formula, symmetry, experimental value, method, result
MnZnSn₄, "I4/mcm, No. 140", -, r2SCAN, convex hull distance ΔE_hull 138 meV per atom; cohesive energy (E_coh) 2.86 eV/atom; electronic DOS g(EF) 0.48 per eV per atom; band-structure Sommerfeld coefficient γ_band 6.84 mJ/(mol K²); density 7.38 g/cm^3; DFT+SOC formation energy 0.104 eV/atom
ZrS, "P6₃/mmc, No. 194", -, r2SCAN, convex hull distance ΔE_hull 104 meV per atom; cohesive energy (E_coh) 6.08 eV/atom; electronic DOS g(EF) 0.42 per eV per atom; band-structure Sommerfeld coefficient γ_band 1.98 mJ/(mol K²); density 5.78 g/cm^3
Ti₃FeCo₄, "P4/mmm, No. 123", -, r2SCAN, convex hull distance ΔE_hull 9 meV per atom; cohesive energy (E_coh) 5.05 eV/atom; electronic DOS g(EF) 0.46 per eV per atom; band-structure Sommerfeld coefficient γ_band 8.56 mJ/(mol K²); density 7.02 g/cm^3
PaNp5S6, C2/m, -, r2SCAN, convex hull distance ΔE_hull 2 meV per atom; cohesive energy (E_coh) 5.84 eV/atom; electronic DOS g(EF) 0.61 per eV per atom; band-structure Sommerfeld coefficient γ_band 17.3 mJ/(mol K²); density 10.05 g/cm^3; DFT+SOC formation energy -1.949 eV/atom
Sc₂NbFe₉, "R3̄m, No. 166", -, r2SCAN, convex hull distance ΔE_hull 103 meV per atom; cohesive energy (E_coh) 4.71 eV/atom; electronic DOS g(EF) 0.52 per eV per atom; band-structure Sommerfeld coefficient γ_band 14.6 mJ/(mol K²); density 6.85 g/cm^3
BaCa₂Mg₂Sn₂, "R3̄m, No. 166", -, r2SCAN, convex hull distance ΔE_hull 87 meV per atom; cohesive energy (E_coh) 2.85 eV/atom; electronic DOS g(EF) 0.20 per eV per atom; band-structure Sommerfeld coefficient γ_band 3.29 mJ/(mol K²); density 3.84 g/cm^3; DFT+SOC formation energy -0.548 eV/atom
Mg₃Ir₅Si₂, "P4/mbm, No. 127", -, r2SCAN, convex hull distance ΔE_hull 75 meV per atom; cohesive energy (E_coh) 5.56 eV/atom; electronic DOS g(EF) 0.29 per eV per atom; band-structure Sommerfeld coefficient γ_band 6.9 mJ/(mol K²); density 12.09 g/cm^3; DFT+SOC formation energy -0.526 eV/atom
Sr₂PtZn₄Ga₃, "P4̄m2, No. 115", -, r2SCAN, convex hull distance ΔE_hull 65 meV per atom; cohesive energy (E_coh) 2.83 eV/atom; electronic DOS g(EF) 0.35 per eV per atom; band-structure Sommerfeld coefficient γ_band 8.3 mJ/(mol K²); density 7.00 g/cm^3; DFT+SOC formation energy -0.458 eV/atom
Zr2TiRu5B2, P4/mbm, -, r2SCAN, convex hull distance ΔE_hull 0.0 meV per atom; cohesive energy (E_coh) 6.73 eV/atom; electronic DOS g(EF) 0.53 per eV per atom; band-structure Sommerfeld coefficient γ_band 12.6 mJ/(mol K²); density 9.31 g/cm^3
Na3PuHf2Te6, C2/m, -, r2SCAN+rVV10, convex hull distance ΔE_hull 27 meV per atom; cohesive energy (E_coh) 4.07 eV/atom; electronic DOS g(EF) 0.33 per eV per atom; band-structure Sommerfeld coefficient γ_band 9.2 mJ/(mol K²); density 6.83 g/cm^3; DFT+SOC formation energy -1.089 eV/atom
CoGa3, Cmcm, "CoGa3 (tetragonal, P42/mnm): Sommerfeld coefficient 2.5 mJ/(mol K²)", r2SCAN, convex hull distance ΔE_hull 77 meV per atom; cohesive energy (E_coh) 3.42 eV/atom; electronic DOS g(EF) 0.20 per eV per atom; band-structure Sommerfeld coefficient γ_band 1.88 mJ/(mol K²); density 7.81 g/cm^3
MoRu₃, "Pmm2, No. 25", -, r2SCAN, convex hull distance ΔE_hull 36 meV per atom; cohesive energy (E_coh) 6.14 eV/atom; electronic DOS g(EF) 0.91 per eV per atom; band-structure Sommerfeld coefficient γ_band 8.60 mJ/(mol K²); density 11.85 g/cm^3
Tl₃InSe₂, "C2/m, No. 12", -, r2SCAN+rVV10, convex hull distance ΔE_hull 54 meV per atom; cohesive energy (E_coh) 2.91 eV/atom; electronic DOS g(EF) 0.14 per eV per atom; band-structure Sommerfeld coefficient γ_band 1.98 mJ/(mol K²); density 7.95 g/cm^3; DFT+SOC formation energy -0.341 eV/atom
ScAuIn, "P6₃/mmc, No. 194", -, r2SCAN, convex hull distance ΔE_hull 55 meV per atom; cohesive energy (E_coh) 3.98 eV/atom; electronic DOS g(EF) 0.45 per eV per atom; band-structure Sommerfeld coefficient γ_band 3.21 mJ/(mol K²); density 9.79 g/cm^3; DFT+SOC formation energy -0.710 eV/atom
Rh₃IrAl₄, "Pmmm, No. 47", -, r2SCAN, convex hull distance ΔE_hull 1 meV per atom; cohesive energy (E_coh) 5.86 eV/atom; electronic DOS g(EF) 0.24 per eV per atom; band-structure Sommerfeld coefficient γ_band 4.56 mJ/(mol K²); density 9.53 g/cm^3; DFT+SOC formation energy -1.126 eV/atom
PuNi3-type ThFe₃, -, -, r2SCAN, convex hull distance ΔE_hull 54 meV per atom; cohesive energy (E_coh) 4.93 eV/atom; electronic DOS g(EF) 0.91 per eV per atom; band-structure Sommerfeld coefficient γ_band 8.56 mJ/(mol K²); density 10.13 g/cm^3; DFT+SOC formation energy 0.036 eV/atom
half-Heusler TiNiSb, -, -, r2SCAN, convex hull distance ΔE_hull 52 meV per atom; cohesive energy (E_coh) 4.52 eV/atom; electronic DOS g(EF) 0.74 per eV per atom; band-structure Sommerfeld coefficient γ_band 5.19 mJ/(mol K²); density 7.34 g/cm^3; DFT+SOC formation energy -0.554 eV/atom
ZnInGa6, P4/mmm, -, r2SCAN, convex hull distance ΔE_hull 137 meV per atom; cohesive energy (E_coh) 2.48 eV/atom; electronic DOS g(EF) 0.35 per eV per atom; band-structure Sommerfeld coefficient γ_band 6.64 mJ/(mol K²); density 6.71 g/cm^3
Cu₂InTeS₂, "Cc, No. 9", -, r2SCAN, convex hull distance ΔE_hull 31 meV per atom; cohesive energy (E_coh) 3.49 eV/atom; electronic DOS g(EF) 0.50 per eV per atom; band-structure Sommerfeld coefficient γ_band 7.14 mJ/(mol K²); density 5.36 g/cm^3; DFT+SOC formation energy -0.425 eV/atom
FeRhPtCu, F-43m, -, r2SCAN, convex hull distance ΔE_hull 8 meV per atom; cohesive energy (E_coh) 5.15 eV/atom; electronic DOS g(EF) 0.27 per eV per atom; band-structure Sommerfeld coefficient γ_band 2.56 mJ/(mol K²); density 13.02 g/cm^3; DFT+SOC formation energy -0.224 eV/atom
Ti₃Rh₄Au, "R3̄m, No. 166", -, r2SCAN, convex hull distance ΔE_hull 21 meV per atom; cohesive energy (E_coh) 5.66 eV/atom; electronic DOS g(EF) 0.61 per eV per atom; band-structure Sommerfeld coefficient γ_band 11.44 mJ/(mol K²); density 10.51 g/cm^3; DFT+SOC formation energy -0.757 eV/atom
Nb₃SiS₆, "P6₃22, No. 182", -, r2SCAN, convex hull distance ΔE_hull 92 meV per atom; cohesive energy (E_coh) 5.25 eV/atom; electronic DOS g(EF) 0.27 per eV per atom; band-structure Sommerfeld coefficient γ_band 6.4 mJ/(mol K²); density 4.55 g/cm^3
LaPd₅Sb, "R3̄, No. 148", -, r2SCAN, convex hull distance ΔE_hull 15 meV per atom; cohesive energy (E_coh) 4.54 eV/atom; electronic DOS g(EF) 0.31 per eV per atom; band-structure Sommerfeld coefficient γ_band 5.18 mJ/(mol K²); density 10.1 g/cm^3; DFT+SOC formation energy -0.682 eV/atom
Tl2Ba2CaCu2O8, I4/mmm, "density 7.46 g/cm³ (2212, theoretical density of ideal crystal)", r2SCAN, convex hull distance ΔE_hull 3 meV per atom; cohesive energy (E_coh) 4.43 eV/atom; electronic DOS g(EF) 0.09 per eV per atom; band-structure Sommerfeld coefficient γ_band 3.3 mJ/(mol K²); density 7.33 g/cm^3; DFT+SOC formation energy -1.699 eV/atom
Sc3ZrPd4, R-3m, -, r2SCAN, convex hull distance ΔE_hull 28 meV per atom; cohesive energy (E_coh) 5.10 eV/atom; electronic DOS g(EF) 0.72 per eV per atom; band-structure Sommerfeld coefficient γ_band 13.60 mJ/(mol K²); density 7.45 g/cm^3
TaNb₅C₄, "C2/m, No. 12", -, r2SCAN, convex hull distance ΔE_hull 56 meV per atom; cohesive energy (E_coh) 7.67 eV/atom; electronic DOS g(EF) 0.28 per eV per atom; band-structure Sommerfeld coefficient γ_band 6.7 mJ/(mol K²); density 8.83 g/cm^3; DFT+SOC formation energy -0.612 eV/atom
Ag5AuZn6, Cmmm, -, r2SCAN, convex hull distance ΔE_hull 15 meV per atom; cohesive energy (E_coh) 2.29 eV/atom; electronic DOS g(EF) 0.23 per eV per atom; band-structure Sommerfeld coefficient γ_band 6.6 mJ/(mol K²); density 10.07 g/cm^3; DFT+SOC formation energy -0.076 eV/atom
MgHfCoRh, F-43m, -, r2SCAN, convex hull distance ΔE_hull 71 meV per atom; cohesive energy (E_coh) 5.06 eV/atom; electronic DOS g(EF) 0.37 per eV per atom; band-structure Sommerfeld coefficient γ_band 3.44 mJ/(mol K²); density 9.89 g/cm^3; DFT+SOC formation energy -0.503 eV/atom
Zr₂Zn₁₆Al, "R3m, No. 160", -, r2SCAN, convex hull distance ΔE_hull 22 meV per atom; cohesive energy (E_coh) 2.21 eV/atom; electronic DOS g(EF) 0.22 per eV per atom; band-structure Sommerfeld coefficient γ_band 9.9 mJ/(mol K²); density 7.42 g/cm^3
Ti3Te2Se2, C2/m, -, r2SCAN, convex hull distance ΔE_hull 64 meV per atom; cohesive energy (E_coh) 4.43 eV/atom; electronic DOS g(EF) 0.43 per eV per atom; band-structure Sommerfeld coefficient γ_band 7.14 mJ/(mol K²); density 5.91 g/cm^3; DFT+SOC formation energy -1.050 eV/atom
TaCoNi₄, "F4̄3m, No. 216", -, r2SCAN, convex hull distance ΔE_hull 59 meV per atom; cohesive energy (E_coh) 5.39 eV/atom; electronic DOS g(EF) 0.52 per eV per atom; band-structure Sommerfeld coefficient γ_band 7.32 mJ/(mol K²); density 11.24 g/cm^3; DFT+SOC formation energy -0.176 eV/atom
K4Cu3Cl10, I4/mmm, -, r2SCAN, convex hull distance ΔE_hull 21 meV per atom; cohesive energy (E_coh) 3.10 eV/atom; electronic DOS g(EF) 0.22 per eV per atom; band-structure Sommerfeld coefficient γ_band 9.0 mJ/(mol K²); density 2.92 g/cm^3